{"compound": "α-chromium(IV) fluoride", "method": "r2SCAN+U+rVV10", "total spin moment per formula unit [μB]": 0.00}
{"compound": "tetragonal LaMnGa", "space_group": "P4/nmm, tetragonal", "method": "WC", "remark": "not the ground state", "total spin moment per formula unit [μB]": 2.59}
{"compound": "monoclinic InVP₂Cl₂", "space_group": "Pm, monoclinic", "method": "revPBE", "remark": "another spin order may be lower", "total spin moment per formula unit [μB]": 2.00}
{"compound": "hexagonal Rb₃MnNi₂F₉", "space_group": "P6₃/mmc, hexagonal", "method": "PBE+U", "total spin moment per formula unit [μB]": 0.00}
{"compound": "hexagonal Mg₄Pt₂AlSi", "space_group": "P6̄m2, hexagonal", "method": "r2SCAN+rVV10", "total spin moment per formula unit [μB]": 0.00}
{"compound": "tetragonal BaMo₄P₃", "space_group": "P4/mmm, tetragonal", "method": "DFT (PBE)", "total spin moment per formula unit [μB]": 0.00}
{"compound": "tetragonal MnFeSe₂", "space_group": "P4̄m2, tetragonal", "method": "N12-SX", "remark": "other calculations of this phase find no net moment", "total spin moment per formula unit [μB]": 4.40}
{"compound": "tetragonal Ca₄Nd₂Pb₂CO", "space_group": "P4/mmm, tetragonal", "method": "r2SCAN meta-GGA", "remark": "4f moments left out", "total spin moment per formula unit [μB]": 0.00}
{"compound": "monoclinic CaAc₂O₃Te", "space_group": "C2/m, monoclinic", "method": "r2SCAN meta-GGA", "total spin moment per formula unit [μB]": 0.00}
{"compound": "rhombohedral Cs₄Fe₃HgF₁₂", "space_group": "R3̄m, rhombohedral", "method": "PBE+U", "remark": "another spin order may be lower", "total spin moment per formula unit [μB]": 12.02}
{"compound": "orthorhombic NaFe₂GeN", "space_group": "Cmcm, orthorhombic", "method": "r2SCAN meta-GGA", "total spin moment per formula unit [μB]": 0.00}
{"compound": "orthorhombic RbLiCuF₆", "space_group": "Imma, orthorhombic", "method": "r2SCAN meta-GGA", "total spin moment per formula unit [μB]": 0.00}